Computed values

r2SCAN+rVV10 run on C30H44N2O4 (space group P-1) finished: calculated lowest direct bandgap = 2.31 eV
Boltzmann equation in r2SCAN run on B4 Cr1 Tm1 (space group Pbam) finished: off-diagonal share of the lattice thermal conductivity at 300 K from r2SCAN Boltzmann transport = 0.60 %, r2SCAN Boltzmann-equation mean phonon linewidth relative to frequency at 300 K = 0.34 %
r2SCAN run on Zr2CoRu (space group P4/mmm) finished: L* value = 76, redness (a*) = -1, CIE 1976 b* coordinate = -2, C*ab = 2
r2SCAN+rVV10 run on Ca13 K1 Sb7 (space group P4/nmm) finished: highest magnetic moment on any atom = 0.10 μB, magnetization = 0.00 T, FM stabilisation energy against the most favourable competing order = 17 meV per magnetic atom
r2SCAN run on Ag1 Al1 Ca1 (space group P6̄2m) finished: 4d-projected electron count per Ag site in the occupied bands = 9.8, Ag 4d-band center vs. EF (occupied states) = -5.42 eV, 3p-projected electron count per Al site in the occupied bands = 2.8, Al 3p-band center vs. EF (occupied states) = -2.33 eV
r2SCAN run on Co1 Ge1 Mg2 (space group P6₃/mmc) finished: bulk modulus B = 84 GPa
HSE06 run on Cd1 O1 Pr1 Sb1 (space group P4/nmm) (remark: 4f levels left out) finished: calculated lowest direct bandgap = 1.69 eV, calculated Eg (with SOC) = 0.97 eV, calculated minimum direct band gap with spin-orbit coupling = 1.48 eV
r2SCAN run on Ge1 Ir1 Ni2 (space group P4/mmm) finished: net spin moment = 0.22 Bohr magnetons per atom
r2SCAN+rVV10 run on Cl4 In1 Nb1 O1 (space group C2) finished: 2p-projected electron count per O site in the occupied bands = 4.7, occupied O 2p band centre relative to the VBM = -4.03 eV, 3p-projected electron count per Cl site in the occupied bands = 5.3, occupied Cl 3p band centre relative to the VBM = -2.87 eV
r2SCAN run on Ir3Ge7 (space group Im-3m), dilute S solute (remark: it replaces Ge; with a chemical potential of 0.0 eV for the replaced atom) finished: solution energy referenced to the solute's elemental chemical potential = 0.80 eV
HSE06 run on Ca1 Cl8 Li2 Th1 (space group P1̄) finished: calculated energy band gap = 5.66 eV
r2SCAN run on LaMg2Pt4Al (space group R-3m) finished: shortest Pt–Al bond length = 2.53 Å, shortest Mg–Pt bond length = 2.61 Å, shortest La–Pt bond length = 3.14 Å
PBEsol, at the ground state's structure run on B1 Ca1 O4 Sc1 (space group Pnma) finished: estimated depth of the Ce³⁺ 5d level below the conduction band edge = 0.44 eV
r2SCAN run on Co3Ga2Al (space group P4/mmm) finished: calculated energy band gap = 0.00 eV
HSE06 run on PtIrNiSi3 (space group Pm) finished: calculated energy band gap = 0.00 eV
r2SCAN, from the optical spectrum run on TbPt2Cu3 (space group P6/mmm) finished: Drude plasma energy ħω_p = 4.61 eV
r2SCAN+DMFT at 600 K run on O8 Rh3 Ru1 (space group Immm), double counting: following, bands: r2scan, kelvin: 600 finished: magnetic-ion PDOS normalized to the total DOS at the poorer DMFT gap edge (0 when the gap is absent or determined by a wide band) = 0.00 %, DMFT quasiparticle weight Z = 0.00
HSE06 + SOC run on I1 Nb1 O2 (space group Pnma), p-type conduction finished: S (600 K, doping 1e+18 cm⁻³) = 683 uV/K, S (600 K, doping 1e+19 cm⁻³) = 485 uV/K, S (600 K, doping 1e+20 cm⁻³) = 290 uV/K, S (600 K, doping 1e+21 cm⁻³) = 114 uV/K
HSE06+BSE run on Ba2N6BrCl (space group Pm) finished: binding energy of the first direct exciton = 2.476 eV, R at 589 nm = 10.38 %, n(589 nm) = 1.950
MACE-MPA-0 (machine-learned potential) run on Cd1 Na2 Sn1 Te4 (space group I4̄) finished: wavenumber of the lowest-lying optical phonon at the Brillouin zone centre (negative if imaginary) = 30.23 cm-1
r2SCAN+rVV10 run on tetragonal NbAs (001)/body-centered cubic Nb (110) interface finished: d_min (film–substrate) = 2.57 Å
r2SCAN run on Ir4 Ti5 Zn1 (space group P4/mmm) finished: reflectivity for light of wavelength 450 nm = 48 %, reflectivity for light of wavelength 550 nm = 46 %, reflectivity for light of wavelength 633 nm = 47 %, reflectivity for light of wavelength 650 nm = 47 %
r2SCAN run on gamma-BiB₃O₆, at a temperature of 600 K finished: intragranular κ_lat along the a axis (grain size 100 nm) = 2.8 W/(m·K), b-axis κph within one 100 nm crystallite = 2.6 W/(m·K), lattice thermal conductivity along the c axis within a single 100 nm grain = 2.2 W/(m·K)
r2SCAN run on Hf1 Nb2 Zn6 (space group R3̄m) finished: plasma frequency ωp = 2.84 eV, rms band velocity at the Fermi level = 3.76 ×10⁵ m/s, figure of merit ρ0λ = 24.3 ×10⁻¹⁶ Ω m², minimum unscreened plasma frequency = 2.23 eV, Drude plasma energy (maximum over directions) = 3.78 eV, product of bulk resistivity and mean free path (ρ0λ) along the optimal axis = 14.9 ×10⁻¹⁶ Ω m²